Computed values

Calculations on the Au (111) (Fm-3m)/Y2O3 (110) (Ia-3) interface with r2SCAN+rVV10 (remark: this method failed a lab check: work of separation) yield an ideal work of separation of 0.905 J m⁻².

Calculations on Ba4Ir3O10 (P2_1/c, No. 14) with HSE yield a maximum hole effective mass over all directions of 39 m₀, a hole DOS effective mass of 2.1 m₀ and a valence-band effective DOS at room temperature of 7.9e+19 cm⁻³.

With r²SCAN, we obtain for VNi14In (P4/mmm) a ΔEf of -0.03 eV/atom.

Calculations on Ag5PSe6 (C2/m, No. 12) with r²SCAN yield a partial DOS of Ag 4d states at EF per eV and Ag atom of 0.19, a partial DOS of P 3p states at EF per eV and P atom of 0.070 and a partial DOS of Se 4p states at EF per eV and Se atom of 0.61.